{"compound": "rhombohedral Al3Sn(BO3)4", "space_group": "R32, no. 155", "method": "DFT (r2SCAN)", "rms displacement along one axis at 298 K (Al) [Å]": 0.058, "rms displacement along one axis at 298 K (Sn) [Å]": 0.074, "rms displacement along one axis at 298 K (B) [Å]": 0.063, "rms displacement along one axis at 298 K (O) [Å]": 0.072}
{"compound": "AlB2-type BaGa2", "space_group": "P6/mmm, no. 191", "method": "vdW-DF2", "calculated band gap [eV]": 0.00}
{"compound": "trigonal Ti3MoIr2(12-32) surface", "space_group": "P-3m1, no. 164", "method": "DFT (r2SCAN)", "work function [eV]": 3.82}
{"compound": "orthorhombic CaAg2GeS4", "space_group": "I222, no. 23", "method": "DFT-PBEsol", "volume [Å³ per atom]": 21.0}
{"compound": "MgSc2Ta3N6", "space_group": "C2/m", "method": "DFT (r2SCAN)", "reflectance (450 nm) [%]": 48, "reflectance (550 nm) [%]": 61, "reflectance (633 nm) [%]": 62, "reflectance (650 nm) [%]": 63}
{"compound": "P21/c La2SiO5(010) on Im-3m Mo(100)", "method": "r2SCAN+rVV10", "remark": "an idealized interface; this method failed its lab check", "inverse interface capacitance with frozen ions [m²/F]": -1.3, "added equivalent oxide thickness with frozen ions [Å]": -0.4}
{"compound": "cubic NbRu2Al", "space_group": "Fm-3m, no. 225", "method": "DFT-PBEsol", "calculated band gap [eV]": 0.00}
{"compound": "cubic Ba2InTaO6 (barium indium tantalate)", "space_group": "Fm-3m, no. 225", "system": "300 K", "method": "DFT (r2SCAN)", "frequency below which heat is carried in 100 nm grains (50%) [cm-1]": 120, "frequency below which heat is carried in 100 nm grains (90%) [cm-1]": 295}
{"compound": "VGaAl", "space_group": "I4/mmm", "method": "DFT (r2SCAN)", "calculated band gap [eV]": 0.00}
{"compound": "orthorhombic SnB2S4", "space_group": "Cccm, no. 66", "system": "mobile holes (h⁺)", "method": "r2SCAN + spin-orbit coupling", "highest power factor over relaxation time (300 K) [×10¹⁰ W/(m K² s)]": 13, "highest power factor over relaxation time (600 K) [×10¹⁰ W/(m K² s)]": 27, "highest power factor over relaxation time (900 K) [×10¹⁰ W/(m K² s)]": 38}
{"compound": "SrLaMn2O6", "space_group": "I-42m", "method": "r2SCAN+U", "interband ε2 (0.5 eV)": 2.7, "interband ε2 (0.75 eV)": 3.0, "interband ε2 (1 eV)": 2.8, "interband ε2 (1.25 eV)": 2.4, "interband ε2 (1.5 eV)": 2.6, "interband ε2 (2 eV)": 4.1}
{"compound": "monoclinic SrAg2SiSe2S2", "space_group": "C2, no. 5", "method": "HSE06 + spin-orbit coupling", "undoped Seebeck coefficient with scattering by density of states (900 K) [μV/K]": -397}
{"compound": "trigonal CsRbTl2Te2", "space_group": "P-3m1, no. 164", "method": "r2SCAN+rVV10", "energy above hull [meV/atom]": 25, "cohesive energy [eV/atom]": 2.69, "density [g/cm³]": 6.29, "formation energy with spin-orbit coupling [eV/atom]": -0.773}
{"compound": "tetragonal Pd5PbP", "space_group": "P4/mmm, no. 123", "method": "DFT (r2SCAN)", "energy of formation [eV per atom]": -0.44}
{"compound": "tetragonal Sc4TiN4", "space_group": "I4/m, no. 87", "method": "DFT (r2SCAN)", "vibrational free energy (50 K) [meV/atom]": 67, "vibrational free energy (100 K) [meV/atom]": 67, "vibrational free energy (200 K) [meV/atom]": 61, "vibrational free energy (298 K) [meV/atom]": 48, "vibrational free energy (600 K) [meV/atom]": -28, "vibrational free energy (1000 K) [meV/atom]": -185}
{"compound": "β-yttrium disilicate", "method": "HSEsol", "calculated widest gap near the Fermi level [eV]": 6.567, "calculated gap between filled and empty levels [eV]": 6.567}
{"compound": "hexagonal Nb3Co3GeSi2", "space_group": "P-6, no. 174", "method": "DFT-PBEsol", "volume [Å³ per atom]": 13.3}
{"compound": "rhombohedral BaCa2V2O8", "space_group": "R-3, no. 148", "method": "DFT (r2SCAN)", "mean Bader basin volume (Ba) [Å³]": 22.6, "mean Bader basin volume (Ca) [Å³]": 11.9, "mean Bader basin volume (V) [Å³]": 7.3, "mean Bader basin volume (O) [Å³]": 14.5}
{"compound": "rhombohedral SnSi6C2Ge5", "space_group": "R3m, no. 160", "method": "MACE-MPA-0 (machine-learned potential)", "lowest optical phonon at the zone centre (negative if imaginary) [cm⁻¹]": 37.36}
{"compound": "trigonal K2SnH6", "space_group": "P-3m1, no. 164", "method": "DFT-PBEsol", "remark": "doubtful", "mean electronic relative permittivity": 3.888, "long-wavelength refractive index (mean over directions)": 1.972}
{"compound": "film of IrTe2 on BP(110)", "method": "r2SCAN with HSE06 band edges", "remark": "this method failed its lab check", "electron barrier [eV]": 1.18, "hole barrier [eV]": 0.77}
{"compound": "orthorhombic AgAlSnS4", "space_group": "Imma, no. 74", "method": "DFT (r2SCAN)", "gap slope with pressure [meV/GPa]": 24.3, "calculated gap slope with log volume [eV]": -1.90, "calculated least direct gap slope with log volume [eV]": -1.86, "hydrostatic bulk modulus [GPa]": 78.4}
{"compound": "cubic Pb2RuBiO6", "space_group": "Fm-3m, no. 225", "method": "AM05", "density of states within about 0.2 eV of the Fermi level [states/eV per atom]": 0.287, "spin polarisation near the Fermi level [%]": 34.62, "largest spin moment on one atom [μB]": 1.341}
{"compound": "orthorhombic Y2Ni2Sn", "space_group": "Immm, no. 71", "method": "LDA+U", "density of states within about 0.2 eV of the Fermi level [states/eV per atom]": 0.734}
{"compound": "Sr2PdGa5", "space_group": "Cmcm", "method": "DFT (r2SCAN)", "volume [Å³ per atom]": 21.8}
{"compound": "hexagonal ordered Si0.5Sn0.5", "space_group": "P6_3mc, no. 186", "method": "DFT (LDA)", "calculated smallest direct gap [eV]": 0.532}
{"compound": "triclinic GeV2O6", "space_group": "P-1, no. 2", "method": "r2SCAN+U", "remark": "the magnetic order is undecided", "net moment [μB per atom]": 0.22}
{"compound": "α-quartz germanium dioxide", "space_group": "P3_121, no. 152", "system": "Y_{Ge}", "method": "hybrid DFT (HSE06)", "remark": "Y_Ge can rearrange into a lower defect; the host may rearrange around Y_Ge(+1); the host may rearrange around Y_Ge(+2); a lower state of Y_Ge(+2) may be missing", "transition level above valence band (+2/+1) [eV]": 0.53, "transition level below conduction band (+2/+1) [eV]": 4.94}
{"compound": "tetragonal La4PdGe2", "space_group": "I-42d, no. 122", "method": "DFT (r2SCAN)", "unscreened plasma energy of free electrons [eV]": 1.28, "least unscreened plasma energy over polarisations [eV]": 1.13, "lowest plasmon [eV]": 11.75, "sunlight absorbed by an opaque piece [%]": 49, "daylight through a 10 nm film [%]": 26, "width of hyperbolic range [eV]": 0.00}
{"compound": "triclinic CuNbF8", "space_group": "P-1, no. 2", "method": "r2SCAN+rVV10", "energy of formation [eV per atom]": -2.68}
{"compound": "orthorhombic La2O2(CO3) (lanthanum oxycarbonate)", "space_group": "Cmcm, no. 63", "method": "DFT (r2SCAN)", "electrons per atom (filled shells, La 5d)": 1.1, "band centre from the valence band top (filled shells, La 5d) [eV]": -2.01, "electrons per atom (filled shells, La 4f)": 0.2, "band centre from the valence band top (filled shells, La 4f) [eV]": -1.10, "electrons per atom (filled shells, C 2p)": 1.4, "band centre from the valence band top (filled shells, C 2p) [eV]": -6.15}
{"compound": "tetragonal AgCuZnGeTe4", "space_group": "I-4, no. 82", "method": "r2SCAN+rVV10", "resistivity times mean free path along worst axis [×10⁻¹⁶ Ω m²]": 542}